Crystal	Symmetry	Theory	Result
Bi2BrClS2	No. 156	r²SCAN+D4	conventional cell volume (6 atoms) 176.0 Å³
titanium monosilicide	No. 225	HSE06	volume of the conventional unit cell (Z = 4) 129.8 Å³
C16H14Cl2CuN4S2	No. 14	r²SCAN+rVV10	unit cell volume (Z = 2) 864.2 Å³
CuFe11O17	No. 8	PBE+U	volume of the unit cell 763.9 Å³; number of atoms in the cell 58
As6Mg4Ru7	No. 229	PBE	unit cell volume 534.5 Å³; number of formula units Z 2
α-nitrogen (N)	-	vdW-DF	cell volume 163.6 Å³; number of atoms in the cell 8
La2OS2	No. 14	r²SCAN	unit-cell volume 455.8 Å³; number of formula units Z 4
Co3Mn5Sb4	No. 111	r²SCAN	unit-cell volume (Z = 1) 207.7 Å³
IrCuAl4	P4/mmm	PBEsol	unit cell volume (Z = 1) 99.53 Å³
MgO2Zn	No. 156	PET-MAD-S 1.6 (machine-learned potential)	unit cell volume (4 atoms) 47.15 Å³
Ag2Be17S18	P-421m	r²SCAN	cell volume 1086 Å³; number of formula units Z 2
IrNiW2	No. 47	WC	cell volume V 56.07 Å³; number of formula units Z 1